Simulation summary

r²SCAN+U+rVV10 predicts that FeKH4P4O14 [P-1, triclinic] has a vibrational Helmholtz energy A_vib at 50 K of 127 meV atom⁻¹, a vibrational Helmholtz energy A_vib at 100 K of 126 meV atom⁻¹, a vibrational Helmholtz energy A_vib at 200 K of 119 meV atom⁻¹, a vibrational Helmholtz energy A_vib at 298 K of 107 meV atom⁻¹, a vibrational Helmholtz energy A_vib at 600 K of 42 meV atom⁻¹ and a vibrational Helmholtz energy A_vib at 1000 K of -90 meV atom⁻¹.